Calculated properties

Compound  Space group  Case  Method  Result
tetragonal Mo2N4NbZr  P4/mmm, no. 123  with the lattice vectors of ZrTi2NbN4  r²SCAN  mean distance to the nearest neighbour 2.169 Å; mean distance from the Mo site to its 6 nearest neighbours 2.194 Å
monoclinic F2PtS2  C2/m, no. 12  with the lattice vectors of NiS2F2  r2SCAN+rVV10  mean distance to the nearest neighbour 1.960 Å; mean distance from the Pt site to its 4 nearest neighbours 2.018 Å